Simulation summary

ZnB4O7 (zinc tetraborate) (Cmcm)
functional: r2SCAN
Cv (T = 50 K): 7 J/(mol K)
Cv (T = 100 K): 34 J/(mol K)
Cv (T = 200 K): 95 J/(mol K)
Cv (T = 298 K): 149 J/(mol K)
Cv (T = 600 K): 239 J/(mol K)
Cv (T = 1000 K): 274 J/(mol K)

Sr<sub>2</sub>LiNH<sub>2</sub> (Pnma)
functional: r2SCAN
Cv (T = 50 K): 23.4 J/(mol K)
Cv (T = 100 K): 50.4 J/(mol K)
Cv (T = 200 K): 86.4 J/(mol K)
Cv (T = 298 K): 108.6 J/(mol K)
Cv (T = 600 K): 135.6 J/(mol K)
Cv (T = 1000 K): 144.0 J/(mol K)

Ba3MoO6 (R-3)
functional: r2SCAN
Cv (T = 50 K): 55 J/(mol K)
Cv (T = 100 K): 111 J/(mol K)
Cv (T = 200 K): 178 J/(mol K)
Cv (T = 298 K): 209 J/(mol K)
Cv (T = 600 K): 237 J/(mol K)
Cv (T = 1000 K): 245 J/(mol K)

AuAl (Pnma)
functional: r2SCAN
Cv (T = 50 K): 18.6 J/(mol K)
Cv (T = 100 K): 31.8 J/(mol K)
Cv (T = 200 K): 43.4 J/(mol K)
Cv (T = 298 K): 46.6 J/(mol K)
Cv (T = 600 K): 49.0 J/(mol K)
Cv (T = 1000 K): 49.6 J/(mol K)

ZrCuTlSe<sub>3</sub> (Cmcm)
functional: r2SCAN
Cv (T = 50 K): 68.4 J/(mol K)
Cv (T = 100 K): 114.0 J/(mol K)
Cv (T = 200 K): 138.6 J/(mol K)
Cv (T = 298 K): 144.6 J/(mol K)
Cv (T = 600 K): 148.2 J/(mol K)
Cv (T = 1000 K): 149.4 J/(mol K)

AlInBa<sub>2</sub>Te<sub>5</sub> (Cmc2<sub>1</sub>)
functional: r2SCAN+rVV10
Cv (T = 50 K): 123.3 J/(mol K)
Cv (T = 100 K): 180.0 J/(mol K)
Cv (T = 200 K): 209.7 J/(mol K)
Cv (T = 298 K): 216.9 J/(mol K)
Cv (T = 600 K): 222.3 J/(mol K)
Cv (T = 1000 K): 224.1 J/(mol K)

PdP<sub>3</sub>O<sub>9</sub> (P-1)
functional: r2SCAN
Cv (T = 50 K): 29 J/(mol K)
Cv (T = 100 K): 77 J/(mol K)
Cv (T = 200 K): 152 J/(mol K)
Cv (T = 298 K): 200 J/(mol K)
Cv (T = 600 K): 274 J/(mol K)
Cv (T = 1000 K): 303 J/(mol K)

Ba2In2O5 (C2/m)
functional: r2SCAN
Cv (T = 50 K): 52.2 J/(mol K)
Cv (T = 100 K): 108.0 J/(mol K)
Cv (T = 200 K): 167.4 J/(mol K)
Cv (T = 298 K): 192.6 J/(mol K)
Cv (T = 600 K): 215.1 J/(mol K)
Cv (T = 1000 K): 221.4 J/(mol K)

BiSr<sub>3</sub>N (P6<sub>3</sub>/mmc)
functional: r2SCAN+rVV10
Cv (T = 50 K): 54.0 J/(mol K)
Cv (T = 100 K): 85.5 J/(mol K)
Cv (T = 200 K): 108.5 J/(mol K)
Cv (T = 298 K): 116.0 J/(mol K)
Cv (T = 600 K): 122.5 J/(mol K)
Cv (T = 1000 K): 124.0 J/(mol K)

Ni2SeS (Cmm2)
functional: r2SCAN
Cv (T = 50 K): 26.4 J/(mol K)
Cv (T = 100 K): 56.0 J/(mol K)
Cv (T = 200 K): 83.2 J/(mol K)
Cv (T = 298 K): 91.6 J/(mol K)
Cv (T = 600 K): 97.6 J/(mol K)
Cv (T = 1000 K): 98.8 J/(mol K)

MoCu<sub>2</sub>O<sub>5</sub> (C2/m)
functional: r2SCAN
Cv (T = 50 K): 33.6 J/(mol K)
Cv (T = 100 K): 75.2 J/(mol K)
Cv (T = 200 K): 126.4 J/(mol K)
Cv (T = 298 K): 152.8 J/(mol K)
Cv (T = 600 K): 184.0 J/(mol K)
Cv (T = 1000 K): 193.6 J/(mol K)

double perovskite WMgGdNaO<sub>6</sub>
functional: r2SCAN
Cv (T = 50 K): 29 J/(mol K)
Cv (T = 100 K): 81 J/(mol K)
Cv (T = 200 K): 154 J/(mol K)
Cv (T = 298 K): 192 J/(mol K)
Cv (T = 600 K): 231 J/(mol K)
Cv (T = 1000 K): 242 J/(mol K)